According to r2SCAN+U, Rb2NiF4 [I4/mmm] has a ΔE_hull of 0.0 meV per atom and a density of 4.43 g cm⁻³.
At the r²SCAN level, Na6WO6 [R-3, #148] shows a ΔE_hull of 5 meV per atom, an E_coh per atom of 4.40 eV/atom, a density of 4.17 g cm⁻³ and a formation energy per atom including spin-orbit coupling of -1.977 eV/atom.
According to r²SCAN, Cu2ZrTeSe2 [C2/m, #12] has a ΔE_hull of 54 meV per atom, an E_coh per atom of 4.24 eV/atom, a density of 6.20 g cm⁻³ and a formation energy per atom including spin-orbit coupling of -0.768 eV/atom.
At the r²SCAN level, Y3BS6 [Cmc2_1, #36] shows a ΔE_hull of 49 meV per atom, an E_coh per atom of 5.51 eV/atom and a density of 3.62 g cm⁻³.
According to r2SCAN+rVV10, Tl2AgBr3Cl [Amm2, #38] has a ΔE_hull of 72 meV per atom, an E_coh per atom of 2.67 eV/atom, a density of 5.74 g cm⁻³ and a formation energy per atom including spin-orbit coupling of -0.671 eV/atom.
According to r²SCAN, Rb2KVH6 [Fm-3m] has a ΔE_hull of 35 meV per atom, an E_coh per atom of 2.35 eV/atom and a density of 2.62 g cm⁻³.
According to r²SCAN, CuPO4 [I-4, #82] has a ΔE_hull of 137 meV per atom, an E_coh per atom of 4.63 eV/atom and a density of 3.70 g cm⁻³.
According to r2SCAN+U+rVV10, K2VI4Br2 [C2/m, #12] has a ΔE_hull of 84 meV per atom, a density of 4.22 g cm⁻³ and a formation energy per atom including spin-orbit coupling of -1.072 eV/atom.
At the r2SCAN+rVV10 level, RbAgCdTe2 [I-4m2, #119] shows a ΔE_hull of 0.0 meV per atom, an E_coh per atom of 2.75 eV/atom, a density of 5.90 g cm⁻³ and a formation energy per atom including spin-orbit coupling of -0.676 eV/atom.
At the r2SCAN+U level, KCuFe(PO4)2 [P2_1/c, #14] shows a ΔE_hull of 0.0 meV per atom and a density of 3.57 g cm⁻³.
According to r²SCAN, CuTi(PO4)2 [P2_1/m, #11] has a ΔE_hull of 25 meV per atom, an E_coh per atom of 5.53 eV/atom and a density of 3.55 g cm⁻³.
At the r²SCAN level, PbBeSiO4 [Cm] shows a ΔE_hull of 15 meV per atom, an E_coh per atom of 5.77 eV/atom, a density of 5.75 g cm⁻³ and a formation energy per atom including spin-orbit coupling of -2.492 eV/atom.
According to r²SCAN, CdMnPa2O8 [C2, #5] has a ΔE_hull of 106 meV per atom, an E_coh per atom of 6.21 eV/atom, a density of 8.46 g cm⁻³ and a formation energy per atom including spin-orbit coupling of -2.910 eV/atom.
At the r²SCAN level, BaBO2(OH) [P2_1/c, #14] shows a ΔE_hull of 7 meV per atom, an E_coh per atom of 5.70 eV/atom and a density of 3.95 g cm⁻³.
According to r²SCAN, LiTmNiSn [F-43m] (remark: 4f levels left out) has a ΔE_hull of 0.0 meV per atom, a density of 8.76 g cm⁻³ and a formation energy per atom including spin-orbit coupling of -0.625 eV/atom.
At the r²SCAN level, K2Ni3S4 [Fmmm] shows a ΔE_hull of 0.0 meV per atom, an E_coh per atom of 3.92 eV/atom and a density of 3.38 g cm⁻³.